Crystal; Symmetry; Functional; Remark; Net moment [μB per formula unit]
CuAl2SnSiAs5; Cm; r2SCAN; -; 0.00
CeTi7O16; Cm, No. 8; r2SCAN; -; 0.00
SrMn4(PO4)6; R-3, No. 148; r2SCAN+U; -; 0.00
NiCoF2Cl2; Cmmm, No. 65; LDA; another spin order may be lower; 1.02
CaPbAl4O8; Imm2, No. 44; r2SCAN+rVV10; -; 0.00
Pd2Ni3; R-3m; r2SCAN+rVV10; other calculations of this phase find no net moment; 2.88
YNbN2; P63/mmc, No. 194; r2SCAN+rVV10; -; 0.00
CsLuO2; R-3m; HSE06; -; 0.00
ScSbSe2; P-1, No. 2; r2SCAN+rVV10; -; 0.00
Ga2TeSe2; Cc, No. 9; r2SCAN; -; 0.00
Cs4PdSn4; P42/nmc, No. 137; PBE; -; 0.00
Nb2HgZn2Al2Si2; P21/m, No. 11; r2SCAN; -; 0.00
Mg4InO4N; I4/m, No. 87; HSE06; -; 0.00
W3VS8; P-6m2, No. 187; PBE+D3(BJ); another spin order may be lower; 0.78
RhPt2Si6; Immm, No. 71; r2SCAN; -; 0.00
Ag8Cd3MnSn3SiTe12S4; Pm, No. 6; r2SCAN+rVV10; -; 0.00
Cr4Te5; I4/m; r2SCAN; -; 14.00
B2 MnPd; Pm-3m; r2SCAN; not the ground state; 4.57
ScVC2; P-6m2, No. 187; r2SCAN; -; 0.00
lanthanum bismuthide; Fm-3m, No. 225; r2SCAN; -; 0.00
RbCuCd(CN)4; I-4m2, No. 119; r2SCAN; -; 0.00
Ag2HgSiTe4; I-4; r2SCAN+rVV10; -; 0.00
CsCeCu2Cl8; C2/m; r2SCAN+U; -; 0.00
Fe3Co4; Fmmm, No. 69; PBEsol; another spin order may be lower; 13.55
La4FeCo3Si4; I-42m, No. 121; PBEsol; -; 0.29
VC; P-6m2; WC; another spin order may be lower; 0.58
alabandite (manganese(II) sulfide); -; HSE06; -; 0.00
BaSrRu2O6; Imm2; LDA; another spin order may be lower; 2.31
Sc2FeVO6; R3; optB86b-vdW; another spin order may be lower; 5.46
bismuth(III) oxide; I-43d, No. 220; r2SCAN; -; 0.00
LaCu2Sb2; Cmcm, No. 63; r2SCAN+rVV10; -; 0.00
Ag7Br9; Imm2, No. 44; HSEsol; -; 0.02